DFT results

r²SCAN gives CaCuPN (P4/nmm) an intrinsic resistivity at 300 K of 13.6 micro-ohm cm. GGA-PBEsol predicts that Sr2Ir3Au (R-3m, No. 166) (remark: doubtful) has an intrinsic resistivity at 300 K of 136.7 micro-ohm cm.